{"formula": "glassy iron-niobium-boron (60 at.% Fe, 15 at.% Nb and 25 at.% B)", "xc": "DFT-r2SCAN", "remark": "a learned potential made the glass", "density d [g/cm^3]": 7.49}
{"formula": "Zn3Ga2Ge3As8", "sg": "P-4, no. 81", "xc": "r2SCAN+rVV10", "ρ_calc [g/cm^3]": 5.36, "decomposition energy (negative if stable) [meV/atom]": 4, "cohesive energy per atom [eV per atom]": 3.25}